Computed values

| compound | symmetry | theory | result |
|---|---|---|---|
| monoclinic Nb₂TiSr₂TlCsO₁₀ | Cc | r2SCAN, for its lowest face | surface energy 0.05 J/m²; surface ionisation energy (IE) for this crystal face 3.92 eV |
| tetragonal ScLaSi | I4/mmm | r2SCAN, for its lowest face | surface energy 0.62 J/m²; work function 2.28 eV |
| trigonal Ni₇Co₁₂Li₂ | P3m1 | r2SCAN, for its lowest face | surface energy 0.72 J/m²; work function 3.23 eV |